First-principles data

[r2SCAN] Ba3NiO4 (R-3c), (11-20) surface, on: cation (remark: with the H2O and NH3 split): cation-site adsorption energy of H2O relative to that of NH3 = -0.93 eV